orthorhombic Ce1 Tl1 in Cmcm
functional: r2SCAN meta-GGA
net magnetic moment μ: 0.62 Bohr magnetons per atom

EuTaW4B4 in P4/m
functional: r2SCAN meta-GGA
net magnetic moment μ: 0.00 Bohr magnetons per atom

orthorhombic Fe1 K1 P2 Zn1 in Cccm
functional: r2SCAN meta-GGA
net magnetic moment μ: 0.00 Bohr magnetons per atom

rhombohedral K1 Sb1 Se2 in R-3m
functional: r2SCAN+rVV10
net magnetic moment μ: 0.00 Bohr magnetons per atom

Pd3Sb in Cmcm
functional: r2SCAN meta-GGA
net magnetic moment μ: 0.00 Bohr magnetons per atom

trigonal Al1 Mg4 Na1 P4 in P-3m1
functional: LAK
net magnetic moment μ: 0.00 Bohr magnetons per atom

MgIn2SnSb4 in I-4
functional: r2SCAN meta-GGA
net magnetic moment μ: 0.00 Bohr magnetons per atom

PbFCl-type strontium fluorochloride
functional: PBE0
net magnetic moment μ: 0.00 Bohr magnetons per atom

monoclinic lithium hexafluorophosphate (LiPF6) in P21/c
functional: r2SCAN+rVV10
net magnetic moment μ: 0.00 Bohr magnetons per atom

CuTaN2 in P21/m
functional: DFT (PBEsol)
net magnetic moment μ: 0.00 Bohr magnetons per atom

orthorhombic Cd2 O1 S1 in C222
functional: HSE06 hybrid DFT
net magnetic moment μ: 0.00 Bohr magnetons per atom

rhombohedral Au1 F6 Ni1 in R-3
functional: r2SCAN+U
net magnetic moment μ: 0.12 Bohr magnetons per atom

orthorhombic Ca1 Na1 O4 Sb1 in Pmc21
functional: r2SCAN meta-GGA
net magnetic moment μ: 0.00 Bohr magnetons per atom

rhombohedral Eu1 Ge2 Li5 in R-3m
functional: r2SCAN+rVV10
remark: the magnetic order is undecided
net magnetic moment μ: 0.00 Bohr magnetons per atom

SrPd2P2 in I4/mmm
functional: r2SCAN meta-GGA
net magnetic moment μ: 0.00 Bohr magnetons per atom

Ag2BaO4 in I41/amd
functional: r2SCAN meta-GGA
net magnetic moment μ: 0.00 Bohr magnetons per atom

rhombohedral Ga1 Hg1 In2 in R-3m
functional: r2SCAN meta-GGA
net magnetic moment μ: 0.00 Bohr magnetons per atom

orthorhombic Ba2 Cr1 O4 in Pnma
functional: r2SCAN+U
net magnetic moment μ: 0.00 Bohr magnetons per atom

monoclinic B4 In1 Li5 in P2/m
functional: r2SCAN meta-GGA
net magnetic moment μ: 0.00 Bohr magnetons per atom

G-phase Nb6Co16Ge7
functional: r2SCAN meta-GGA
net magnetic moment μ: 0.00 Bohr magnetons per atom

monoclinic Cs2 Cu1 H1 S2 in P21/m
functional: r2SCAN+rVV10
net magnetic moment μ: 0.00 Bohr magnetons per atom

rhombohedral Mn1 Ni1 O3 in R3c
functional: r2SCAN meta-GGA
net magnetic moment μ: 0.20 Bohr magnetons per atom
experimental value: Mn1 Ni1 O3 (R-3): saturation moment per atom = 0.152 μB (0 K)

tetragonal La1 Sb1 Th1 in P4/nmm
functional: r2SCAN+rVV10
remark: the magnetic order is undecided
net magnetic moment μ: 0.10 Bohr magnetons per atom

hexagonal Bi3 Br1 La5 in P63/mcm
functional: r2SCAN meta-GGA
net magnetic moment μ: 0.00 Bohr magnetons per atom